DFT results

Al₆Sr in P4/mmm | rMS-RPBEl | cell volume (7 atoms): 157.4 Å³ | volume per atom: 22.48 Å³
Mg₈Sc₂Li in I4/mmm | DFT-r2SCAN | volume of the unit cell (22 atoms): 489.1 Å³
CuAu3Ag2In4Sn2 in Fmm2 | DFT-r2SCAN | cell volume: 1074 Å³ | number of atoms in the cell: 48
HgLa₃N in Pm-3m | DFT-r2SCAN | unit-cell volume (5 atoms): 132.9 Å³